At the r²SCAN with HSE06 band edges level, Cl vacancy in Sm(SeO3)Cl (Pnma) (in equilibrium with the phases into which the crystal would decompose) (remark: further charges may be stable) shows an E_f(q = +1, EF = E_VBM) of -1.14 eV.

At the HISS level, BeZn4Se5 (I-4) shows a calculated minimum direct band gap of 3.330 eV.

At the PBEsol+DMFT level, VSeCl (C2/m) (on the lattice of VSCl) shows a largest long-lived d-shell local moment in the paramagnetic state of 0.887 μB, an instantaneous d-shell moment (maximum over sites) of 1.998 μB and a quasiparticle mass enhancement 1/Z of 2.158.

At the r2SCAN level, a ScGa/AlGaN2(10-10) Schottky junction shows an interfacial energy σ of 0.20 J/m².

At the M06-2X level, C4H3OsO4P (Cc, No. 9) shows a calculated E_gap of 6.90 eV.

At the AM05 level, Ti2S (P6_3/mmc, No. 194) (at the lattice parameters of Zr2S) shows a DOS within ~0.2 eV of EF of 0.997 states/eV per atom.

At the MVS level, O substituting for N in Hf4CN (I41md) (1 in 6) shows a DOS within ~0.4 eV of EF of 0.376 states/eV per atom.

According to PBEsol, In2AgLiS4 (I-4, No. 82) has a second-order elastic constant C13 of 43.24 GPa, a second-order elastic constant C33 of 63.00 GPa, a second-order elastic constant C44 of 23.84 GPa, a Poisson's ratio (Voigt–Reuss–Hill average) of 0.351, a polycrystalline longitudinal sound velocity of 4.064 km s⁻¹ and a polycrystalline shear wave velocity of 1.945 km s⁻¹.

At the r2SCAN level, ScLiSi2O6 clinopyroxene (C2/c, No. 15) shows a me* at 12° from c of 2.6 mₑ, an effective mass of conduction electrons along a direction inclined 12° to the reciprocal lattice vector a* of 5.9 mₑ and an electron effective mass along b of 6.0 mₑ.

According to r²SCAN with HSE06's shift, amorphous In89Sn6Ga5 oxide (remark: a learned potential made the glass) has a n (λ = 633 nm) of 2.155.

According to r2SCAN, Sn (P6_3/mmc, No. 194) has a Sn 5s electron count per atom (filled states) of 1.7, a centroid of the occupied Sn 5s PDOS (EF = 0) of -6.49 eV, a Sn 5p electron count per atom (filled states) of 2.2 and a centroid of the occupied Sn 5p PDOS (EF = 0) of -3.40 eV.

At the r²SCAN+SOC level, SnZnAg2S4 (I-4, No. 82) shows an E_form of -0.52 eV atom⁻¹.